DFT results

We ran r²SCAN on monoclinic WYN3 (No. 11) (at T = 300 K) and found that its wavenumber below which modes carry 50% of the heat in a polycrystal with 100 nm grains is 89 cm-1 and its wavenumber below which modes carry 90% of the heat in a polycrystal with 100 nm grains is 253 cm-1.
We ran r²SCAN on Ca11Fe2N10 (Cm) (at 300 K) and found that its wavenumber below which modes carry 50% of the heat in a polycrystal with 100 nm grains is 71 cm-1 and its wavenumber below which modes carry 90% of the heat in a polycrystal with 100 nm grains is 210 cm-1.
When orthorhombic FeLi3N2 (No. 72) (at T = 600 K) is calculated with r²SCAN, the wavenumber below which modes carry 50% of the heat in a polycrystal with 100 nm grains is 157 cm-1 and the wavenumber below which modes carry 90% of the heat in a polycrystal with 100 nm grains is 371 cm-1.
When monoclinic WMn2MgO6 (No. 14) (at T = 300 K) is calculated with r2SCAN+U, the wavenumber below which modes carry 50% of the heat in a polycrystal with 100 nm grains is 71 cm-1 and the wavenumber below which modes carry 90% of the heat in a polycrystal with 100 nm grains is 304 cm-1.